Simulation summary

crystal	space group	functional	absorption of a small sphere in water (400 to 700 nm) [μm²/μm³]	absorption of a small sphere in water (700 to 1350 nm) [μm²/μm³]
SrCu2GaAl2	Cmcm	r2SCAN	11	3.5
Pd5InSe2	I4/mmm	r²SCAN+rVV10	16	3.6
Ba2InGa3Ge4	P-4m2	r2SCAN	11	4.9
Pd4Sb	Cmmm	r2SCAN	20	5.4
La3Sc	I4/mmm	r2SCAN	14	3.4
Pd2AuAl2	P4/mbm	r2SCAN	18	6.7
ScWB3	Cmcm	r2SCAN	14	5.0
Rh6SiB3	P21/m	r2SCAN	18	5.5
Ca4CuIn12	Im-3m	r2SCAN	13	2.0
ReBe22	Fd-3m	r2SCAN	13	5.0
LaPd3PtB	P6/mmm	r2SCAN	14	4.6
Ir5B4	P63/mmc	r2SCAN	13	5.1
HfIr3Ga2	P4/mmm	r2SCAN	13	8.4
NaCdBi	P63mc	r²SCAN+rVV10	11	2.1
Ce3GaBr3	Pm-3m	r²SCAN+rVV10	30	9.6
Y5Mg	P4/mmm	r2SCAN	21	6.4